DFT results

compound	space group	experiment	method	formation energy [eV/atom]
LiInH4	#82	-	DFT-r2SCAN	-0.02
NiSi2	P-3m1	NiSi2 (Fm-3m): formation enthalpy -86.5 kJ/mol, or -0.299 eV/atom (298 K)	DFT-PBE	-0.13
Ba2SbCl	#166	-	DFT-r2SCAN	-1.91
LiSr2RhH6	#225	-	DFT-r2SCAN	-0.57
CrV2O7	C2	-	r²SCAN+U	-2.17
TlReO4	#81	-	DFT-r2SCAN	-1.65
SiBr2Cl4	#1	-	r²SCAN+rVV10	-1.04
SrAg2Sn2	#139	-	DFT-r2SCAN	-0.39
Y2Ge2O7	P41212	-	DFT-HSE06	-2.72
RbLiMnI4	#82	-	r²SCAN+U	-1.25
La3Ti2N5I2	P4mm	-	r²SCANh	-1.51
CaTiPd2	P4/mmm	-	DFT-r2SCAN	-0.60